Q: What does r2SCAN+rVV10 with HSE06 band edges give for Li₂O(111) [Fm-3m] with a SrMoO₄(101) [I4₁/a] overlayer?
A: The valence band offset (SrMoO₄ relative to Li₂O) is -1.55 eV and the conduction band offset (SrMoO₄ relative to Li₂O) is -3.04 eV.

Task: estimate the r2SCAN+rVV10 with HSE06 band edges result for Si(111) [Fd-3m] with a BaAgSb(10-10) [P6₃/mmc] overlayer.
Answer: valence band offset (BaAgSb relative to Si) 0.846 eV and conduction band offset (BaAgSb relative to Si) 0.0856 eV

Task: estimate the r2SCAN+rVV10 with HSE06 band edges result for Bi₄Ge₃O₁₂(110) [I-43d] with a SiC(110) [F-43m] overlayer.
Answer: valence band offset (SiC relative to Bi₄Ge₃O₁₂) 1.67 eV

Q: What does r2SCAN+rVV10 with HSE06 band edges give for InP(111)B [F-43m] with a CdSe(10-10) [P6₃mc] overlayer?
A: The valence band offset (CdSe relative to InP) is -0.309 eV and the conduction band offset (CdSe relative to InP) is -0.233 eV.

Q: What does r2SCAN+rVV10 with HSE06 band edges give for P-3m1 Nd2O2S(0001) on F-43m GaAs(111)B (remark: 4f levels left out)?
A: The valence band offset (Nd₂O₂S relative to GaAs) is -1.51 eV and the conduction band offset (Nd₂O₂S relative to GaAs) is 1.07 eV.

Task: estimate the r2SCAN+rVV10 with HSE06 band edges result for NaInSe₂(10-11) [R-3m] with a CsS(101) [Immm] overlayer.
Answer: valence band offset (CsS relative to NaInSe₂) 1.06 eV and conduction band offset (CsS relative to NaInSe₂) 1.98 eV

Q: What does r2SCAN+rVV10 with HSE06 band edges give for I4/mmm Ba2ZnN2(001) on I-42d CuAlTe2(001), fit 2?
A: The valence band offset (Ba₂ZnN₂ relative to CuAlTe₂) is 0.906 eV and the conduction band offset (Ba₂ZnN₂ relative to CuAlTe₂) is -0.0207 eV.

Q: What does HSE06 give for AlInAs₂(001) [P-4m2] [zincblende (100)] with a CdSnP₂(100) [I-42d] overlayer, fit 3 (remark: not checked against measurements)?
A: The valence band offset (CdSnP₂ relative to AlInAs₂) is -0.18 eV and the conduction band offset (CdSnP₂ relative to AlInAs₂) is -0.39 eV.

Task: estimate the r2SCAN+rVV10 with HSE06 band edges result for F-43m GaSb(100) on P-3m1 ZrS2(0001).
Answer: valence band offset (GaSb relative to ZrS₂) 1.60 eV and conduction band offset (GaSb relative to ZrS₂) 0.54 eV

Task: estimate the r2SCAN+rVV10 with HSE06 band edges result for SrN₂O₆(111) [Pa-3] with a LiRhO₂(0001) [R-3m] overlayer.
Answer: valence band offset (LiRhO₂ relative to SrN₂O₆) 3.90 eV and conduction band offset (LiRhO₂ relative to SrN₂O₆) 1.51 eV

Task: estimate the r2SCAN+rVV10 with HSE06 band edges result for CdS(0001)A [P6₃mc] with a Cr₂O₃(0001) [R-3c] overlayer.
Answer: valence band offset (Cr₂O₃ relative to CdS) -0.60 eV and conduction band offset (Cr₂O₃ relative to CdS) 1.75 eV

Q: What does r2SCAN+rVV10 with HSE06 band edges give for Cs₂PtC₂(10-10) [P-3m1] with an AlGaN₂(100) [Pmc2₁] [wurtzite (11-20)] overlayer?
A: The valence band offset (AlGaN₂ relative to Cs₂PtC₂) is -4.14 eV and the conduction band offset (AlGaN₂ relative to Cs₂PtC₂) is -1.26 eV.

Q: What does r2SCAN+rVV10 with HSE06 band edges give for TmN(100) [Fm-3m] with an InGaN₂(010) [Pmc2₁] [wurtzite (10-10)] overlayer (remark: 4f levels left out)?
A: The valence band offset (InGaN₂ relative to TmN) is -1.08 eV and the conduction band offset (InGaN₂ relative to TmN) is -0.424 eV.

Q: What does r2SCAN+rVV10 with HSE06 band edges give for P41212 SiO2(100) on Imma Zn2SnO4(100) [spinel (110)], fit 2?
A: The valence band offset (SiO₂ relative to Zn₂SnO₄) is -1.57 eV and the conduction band offset (SiO₂ relative to Zn₂SnO₄) is 3.17 eV.

Q: What does r2SCAN+rVV10 with HSE06 band edges give for C(111) [Fd-3m] with a MgCN₂(01-12) [R-3m] overlayer?
A: The valence band offset (MgCN₂ relative to C) is -0.334 eV and the conduction band offset (MgCN₂ relative to C) is -0.613 eV.

Q: What does r2SCAN+rVV10 with HSE06 band edges give for R-3c Al2O3(01-12) on I4/mmm Ba2ZnN2(110)?
A: The valence band offset (Al₂O₃ relative to Ba₂ZnN₂) is -3.05 eV and the conduction band offset (Al₂O₃ relative to Ba₂ZnN₂) is 3.96 eV.

Task: estimate the r2SCAN+rVV10 with HSE06 band edges result for CaIr₂P₂(0001) [P3₂21] with a Si(111) [Fd-3m] overlayer.
Answer: valence band offset (Si relative to CaIr₂P₂) -0.36 eV

Task: estimate the r2SCAN+rVV10 with HSE06 band edges result for Pm-3m Ca3SnO(110) on F-43m InP(110).
Answer: valence band offset (Ca₃SnO relative to InP) 1.72 eV and conduction band offset (Ca₃SnO relative to InP) 0.578 eV

Task: estimate the r2SCAN+rVV10 with HSE06 band edges result for Fm-3m SrF2(111) on I41/amd Mg2NF(001).
Answer: valence band offset (SrF₂ relative to Mg₂NF) -4.93 eV and conduction band offset (SrF₂ relative to Mg₂NF) 0.465 eV

Task: estimate the r2SCAN+rVV10 with HSE06 band edges result for HfO₂(10-1) [P2₁/c] with a KI(100) [Fm-3m] overlayer, fit 2.
Answer: valence band offset (KI relative to HfO₂) 0.854 eV and conduction band offset (KI relative to HfO₂) -0.100 eV

Task: estimate the r2SCAN+rVV10 with HSE06 band edges result for Pnnm CaCl2(110) on R-3m KSmS2(10-14) (remark: 4f levels left out).
Answer: valence band offset (CaCl₂ relative to KSmS₂) -2.09 eV and conduction band offset (CaCl₂ relative to KSmS₂) 1.86 eV

Task: estimate the r2SCAN+rVV10 with HSE06 band edges result for HfO₂(001) [P4₂/nmc] with a ZnGa₂Se₄(001) [I-4] overlayer.
Answer: valence band offset (ZnGa₂Se₄ relative to HfO₂) 3.23 eV and conduction band offset (ZnGa₂Se₄ relative to HfO₂) -0.648 eV

Task: estimate the r2SCAN+rVV10 with HSE06 band edges result for ZnSe(110) [F-43m] with a ZnGa₂O₄(110) [Fd-3m] overlayer.
Answer: valence band offset (ZnGa₂O₄ relative to ZnSe) -2.51 eV and conduction band offset (ZnGa₂O₄ relative to ZnSe) -0.44 eV

Q: What does r2SCAN+rVV10 with HSE06 band edges give for SrTiO₃(110) [Pm-3m] with a Pb₃O₄(100) [Pbam] overlayer?
A: The valence band offset (Pb₃O₄ relative to SrTiO₃) is 0.625 eV and the conduction band offset (Pb₃O₄ relative to SrTiO₃) is -0.969 eV.

Task: estimate the r2SCAN+rVV10 with HSE06 band edges result for Y₂SiO₅(20-1) [C2/c] with a CuGaS₂(110) [I-42d] overlayer.
Answer: valence band offset (CuGaS₂ relative to Y₂SiO₅) 2.98 eV and conduction band offset (CuGaS₂ relative to Y₂SiO₅) -1.40 eV

Q: What does r2SCAN+rVV10 with HSE06 band edges give for TeO₃(01-12) [R-3c] with a Ge₂Sb₂Te₅(0001) [P-3m1] overlayer?
A: The valence band offset (Ge₂Sb₂Te₅ relative to TeO₃) is 2.42 eV and the conduction band offset (Ge₂Sb₂Te₅ relative to TeO₃) is -0.395 eV.

Task: estimate the r2SCAN+rVV10 with HSE06 band edges result for R-3c Al6Ge5(10-11) on I41/amd TiO2(101).
Answer: valence band offset (Al₆Ge₅ relative to TiO₂) 2.84 eV and conduction band offset (Al₆Ge₅ relative to TiO₂) 0.0513 eV

Task: estimate the r2SCAN+rVV10 with HSE06 band edges result for LiO(11-20) [P6₃/mmc] with a ZnS(110) [F-43m] overlayer.
Answer: valence band offset (ZnS relative to LiO) 0.61 eV and conduction band offset (ZnS relative to LiO) -0.35 eV

Task: estimate the r2SCAN+rVV10 with HSE06 band edges result for BaSnO₃(100) [Pm-3m] with a PrOBr(001) [P4/nmm] overlayer, fit 2 (remark: 4f levels left out).
Answer: valence band offset (PrOBr relative to BaSnO₃) -1.18 eV and conduction band offset (PrOBr relative to BaSnO₃) 1.62 eV

Q: What does r2SCAN+rVV10 with HSE06 band edges give for AgAlS₂(101) [I-42d] with a Sc₂Si₂O₇(110) [C2/m] overlayer?
A: The valence band offset (Sc₂Si₂O₇ relative to AgAlS₂) is -2.82 eV and the conduction band offset (Sc₂Si₂O₇ relative to AgAlS₂) is 0.377 eV.

Task: estimate the r2SCAN+rVV10 with HSE06 band edges result for ZrO₂(001) [P4₂/nmc] with a Cu₂ZnGeS₄(001) [I-42m] overlayer.
Answer: valence band offset (Cu₂ZnGeS₄ relative to ZrO₂) 3.79 eV and conduction band offset (Cu₂ZnGeS₄ relative to ZrO₂) -0.243 eV

Task: estimate the r2SCAN+rVV10 with HSE06 band edges result for K₂Pt(110) [Fm-3m] with a ZnS(110) [F-43m] overlayer.
Answer: valence band offset (ZnS relative to K₂Pt) -0.761 eV and conduction band offset (ZnS relative to K₂Pt) 0.818 eV